DFT results

r2SCAN meta-GGA run on hexagonal Mo6Mn6P7 (molybdenum manganese phosphide) (space group P-6, No. 174) finished: largest spin magnetic moment in an atom-centered sphere = 3.63 Bohr magnetons
r2SCAN+rVV10 run on monoclinic NbVSe4 (niobium vanadium selenide) (space group P2/m, No. 10) finished: largest spin magnetic moment in an atom-centered sphere = 1.48 Bohr magnetons